r2SCAN + SOC predicts that electrons in Cu2CdSiSeS3 (Cm) has a maximum S²σ/τ at 600 K for abs(S) ≥ 100 μV/K of 4.8 ×10¹⁰ W/(m K² s) and a maximum S²σ/τ at 900 K for abs(S) ≥ 100 μV/K of 9.6 ×10¹⁰ W/(m K² s).
MACE-MPA-0 (machine-learned potential) predicts that Ba4LaNd3N4 (I4mm, tetragonal) (remark: doubtful: the cell and its end members may not have kept one structure) has a formation energy referenced to the P4/nmm phases of BaLaN and BaNdN of 2.901 meV atom⁻¹.
r2SCAN+rVV10 and r2SCAN predicts that rock-salt CsBr (Fm-3m) has a Fröhlich α (electrons) of 3.71, a polaron binding energy for electrons of 55 meV, a m*_pol (electron) of 0.87 m0 and an average longitudinal optical (LO) phonon energy of 14 meV.
r2SCAN+rVV10 predicts that the Cd(0001)/ML arsenene contact has an unrelaxed W_sep of 0.438 J m⁻², a monolayer–substrate separation of 3.17 angstrom and a work function Φ of the contact of 3.94 eV.
DFT (PBEsol) gives TaCoCu4 (F-43m, cubic) a density of states N(E) averaged over approximately EF ± 0.2 eV of 0.413 states/eV per atom, an isotropic shear modulus μ (Hill approximation) of 80.78 GPa, a VRH Young's modulus of 214.6 GPa, an elastic constant C11 of 335.7 GPa, an elastic constant C12 of 145.2 GPa and an elastic constant C44 of 72.35 GPa.
r2SCAN+rVV10 gives In at the Mg position (In(Mg)) in MgZrCo4 (F-43m, cubic) (substitution level 1/4) (remark: doubtful) a total magnetic moment per cell of 21.86 μ_B.
r2SCAN+rVV10 predicts that La7AsBr12 (R-3) has a principal component of the electric field gradient at the arsenic site of 1.05 ×10²¹ V/m², an electric field gradient asymmetry η at the arsenic nucleus of 0.00, an As quadrupolar coupling constant CQ (absolute value) of 7.92 MHz and an As NQR frequency ν_NQR (highest line) of 3.96 MHz.
r2SCAN meta-GGA predicts that NiSbF (Pmmn) has a 450 nm reflectance of 47 %, a 550 nm reflectance of 49 %, a 633 nm reflectance of 49 % and a 650 nm reflectance of 50 %.
HSE06 + SOC gives the GaAs/Al0.125Ga0.875As0.3125P0.6875 interface, pseudomorphic on GaAs(001) a band offset CBM(Al0.125Ga0.875As0.3125P0.6875) − CBM(GaAs) of 0.140 eV, a band offset VBM(GaAs) − VBM(Al0.125Ga0.875As0.3125P0.6875) of 0.252 eV, a calculated band gap of GaAs of 1.30 eV and a calculated band gap of Al0.125Ga0.875As0.3125P0.6875 of 1.70 eV.
HSE06 hybrid DFT predicts that β-ZrSi (Cmcm, orthorhombic) (+2.4% axial strain in the [010] direction) has a density of states N(E) averaged over approximately EF ± 0.2 eV of 0.218 states/eV per atom, a Fermi-surface average of vF of 6.111 10⁵ m/s, an E_strain of 9.903 meV atom⁻¹ and a stress along the uniaxial loading direction (positive for tension) of 7.322 GPa.
HSE06 hybrid DFT predicts that interstitial F in amorphous In2O3 (remark: this method failed its lab check; a learned potential made the glass) has a CTL standard deviation across sites, (0/-1), relative to E_VBM of 0.26 eV.
r2SCAN meta-GGA predicts that SnTaO3 (C2) has a density of states at the Fermi level of 0.009 per eV per atom.